PET-MAD-S 1.6 (machine-learned potential) predicts that monoclinic Ba8CuAu3 [No. 12] has a cell volume per atom of 41.4 Å³/atom.
r²SCAN predicts that a neutral Mn vacancy (next to 4 Nb and 4 Ta) in TaNb2Mn3 [P4/mmm] (24-atom cell, from the pure elements) has a defect formation enthalpy ΔHf of 1.85 eV.
r²SCAN predicts that tetragonal La3Ag4P4O2 [No. 139] has an EFG Vzz (Ag) of -9.04 ×10²¹ V/m², an Ag quadrupolar asymmetry parameter ηQ of 0.71, an EFG Vzz (O) of 0.35 ×10²¹ V/m², an O quadrupolar asymmetry parameter ηQ of 0.00, a modulus of the oxygen nuclear quadrupole coupling e²Qq/h of 0.216 MHz and a highest O NQR frequency of 0.065 MHz.
r²SCAN predicts that CaPd3Au2 [P6/mmm] has a heat of formation of -0.48 eV/atom.
r2SCAN+U gives tetragonal InWOF2 [No. 123] a modulus of rigidity (G) of 29.8 GPa, a Young's modulus (Y) of 82.1 GPa, a ν of 0.38, a density of 7.80 g/cm³, a modulus of hydrostatic compression of 112 GPa and an A^U of 15.
r²SCAN predicts that monoclinic La3Ru3Zn [No. 11] has a PDOS(EF) of lanthanum 5d orbitals per eV per atom of La of 0.39, a PDOS(EF) of lanthanum 4f orbitals per eV per atom of La of 0.055, a PDOS(EF) of ruthenium 4d orbitals per eV per atom of Ru of 0.72 and a PDOS(EF) of zinc 3d orbitals per eV per atom of Zn of 0.018.
r²SCAN predicts that tetragonal BaRuIrSi2 [No. 119] has a heat of formation of -0.82 eV/atom.
r²SCAN predicts that orthorhombic ScNiGe2 [No. 71] has a calculated electronic band gap of 0.00 eV.
r²SCAN gives trigonal Ra3MgTa2O9 [No. 164] an EFG Vzz (Mg) of -0.13 ×10²¹ V/m², a Mg quadrupolar asymmetry parameter ηQ of 0.00, a modulus of the magnesium nuclear quadrupole coupling e²Qq/h of 0.624 MHz, a highest Mg NQR frequency of 0.187 MHz, an EFG Vzz (Ta) of 3.26 ×10²¹ V/m² and a Ta quadrupolar asymmetry parameter ηQ of 0.00.
r2SCAN+rVV10 gives P4/mmm MnPt(101) on P42/mnm TiO2(100) a minimum distance across the interface d_min of 1.90 Å and an interface dipole Δ of -0.65 eV.
r2SCANh gives orthorhombic LiAlH4 [No. 30] (remark: the crystal is unstable) a H2 release energy of 0.21 eV per molecule.
HSE06+SOC predicts that hole-type charge carriers in orthorhombic ordered AgSn0.5Si0.5S2 [No. 31] has a Seebeck coefficient at 600 K and a carrier concentration of 1e+18 cm⁻³ of 667 μV/K, a Seebeck coefficient at 600 K and a carrier concentration of 1e+19 cm⁻³ of 468 μV/K, a Seebeck coefficient at 600 K and a carrier concentration of 1e+20 cm⁻³ of 272 μV/K and a Seebeck coefficient at 600 K and a carrier concentration of 1e+21 cm⁻³ of 93 μV/K.
r²SCAN gives NdRh3B [Pm-3m] a real part of the relative permittivity at 633 nm of 13 and an absorptive part ε2 of the complex permittivity for 633 nm light of 27.
G0W0 with spin-orbit coupling gives trigonal ordered InSb0.125P0.875 [No. 156] a calculated electronic band gap of 1.00 eV.
r²SCAN gives tetragonal Zr2NiPdAg2In2 [No. 115] a DOS(EF) of 0.38 per eV per atom.
r2SCAN+D3(BJ) gives trigonal Sn3SSe3Te2 [No. 156] a density of 5.857 g/cm³, a mean nearest-neighbour distance of 2.751 Å, an a-axis lattice constant of 3.885 Å, a lattice constant c of 19.09 Å and an avg. NN distance at the Sn site (6 neighbors) of 2.774 Å.
optB88-vdW predicts that hexagonal SrZnAg [No. 187] has a heat of formation of -0.35 eV/atom.
r2SCAN+rVV10 gives AcIBrF [R3m] a mean Ac Bader volume of 23.0 Å3, a mean I Bader volume of 48.2 Å3, a mean Br Bader volume of 39.1 Å3 and a mean F Bader volume of 13.1 Å3.
r²SCAN gives tetragonal VFe6Sn [No. 123] a cell volume per atom of 12.9 Å³/atom.
r2SCAN+rVV10 predicts that Sr4Te3Se [P2/c] has a mass-specific isochoric heat capacity at 298 K of 0.240 J/g·K.
BEEF-vdW gives monoclinic ScSbSeTe2 [No. 12] a heat of formation of -0.81 eV/atom.
r2SCAN+rVV10 predicts that monoclinic NiCrTe2 [No. 14] has a mean Ni Bader volume of 12.7 Å3, a mean Cr Bader volume of 11.8 Å3 and a mean Te Bader volume of 32.1 Å3.
r2SCAN+rVV10 predicts that Fm-3m VH2(110) on P63/m AcBr3(10-11) (remark: this method failed a lab check: work of separation) has an ideal work of separation of 0.69 J/m2.
AMSET without the carriers' screening of phonons (r2SCAN's bands fitted to HSE06's, with spin-orbit coupling) predicts that tetragonal BeCdSi2P4 [No. 82] has a ratio of POP to total scattering rate for electrons in the pristine crystal at T = 600 K of 89 %, an AMSET n-type PF_best/PF_worst at 600 K and the optimal doping for the best axis of 1.2, an AMSET power factor at 600 K and optimal electron doping along the most favourable axis of 44.7 μW/(cm K²), an electrical conductivity at an electron concentration of 10¹⁹ cm⁻³ and 600 K (AMSET) of 107 S/cm and an electron mobility at n = 10¹⁹ cm⁻³ and 600 K (AMSET) of 67 cm² V⁻¹ s⁻¹.